Computed values

YScO3/K0.5Na0.5Ta0.25Nb0.75O3 on YScO3(001) was studied in a dielectric-dependent hybrid + spin-orbit coupling (remark: this method failed a lab check: barrier for electrons), where its electron barrier from YScO3 into K0.5Na0.5Ta0.25Nb0.75O3 equals -3.482 eV.

the SrZrO3/BaTi0.75Hf0.25O3 heterojunction (substrate: NdScO3(001)) was studied in a dielectric-dependent hybrid + spin-orbit coupling (remark: this method failed a lab check: barrier for electrons), where its electron barrier from SrZrO3 into BaTi0.75Hf0.25O3 equals -1.779 eV.